Simulation summary

1. orthorhombic HfNO₂Y in I2₁2₁2₁: MACE-MPA-0 (machine-learned potential) cell volume V 265.1 Å³, number of formula units Z 4
2. tetragonal O₅Ta₂ in I4/mmm: MACE-MPA-0 (machine-learned potential) cell volume V 265.5 Å³, number of formula units Z 2
3. hexagonal KNiP in P6₃/mmc: r2SCAN+rVV10 cell volume V (Z = 2) 126.6 Å³
4. Ir2PdSi2 in P4/mbm: r2SCAN+rVV10 cell volume V (Z = 2) 135.7 Å³
5. CuPt-ordered GaInP₂: r2SCAN cell volume V (hexagonal axes) 275.8 Å³, number of formula units Z 3, volume per atom 22.98 Å³
6. tetragonal AuHf₁₅Ir₁₆La₈ in P4̄m2: r2SCAN cell volume V 891.2 Å³, number of formula units Z 1
7. MgZn4O5 in I4/m: r2SCAN cell volume V (20 atoms) 192.7 Å³, volume per atom 9.636 Å³
8. YSb in P63/mmc: PET-OMat-S (machine-learned potential) cell volume V 123.7 Å³, number of formula units Z 2
9. hexagonal CaP₄Rh₃Tc₃ in P6̄m2: PBEsol cell volume V 153.2 Å³, number of atoms in the cell 11, volume per atom 13.93 Å³
10. S4N2 in P42nm: r2SCAN+D4 cell volume V 474.5 Å³, number of atoms in the cell 24
11. rhombohedral Na₂P₂Pd₃Rb in R3̄m: r2SCAN cell volume V (hexagonal axes) 515.3 Å³, number of formula units Z 3
12. CaAlSiO4F in C2/c: PBEsol cell volume V 345.0 Å³, number of atoms in the cell 32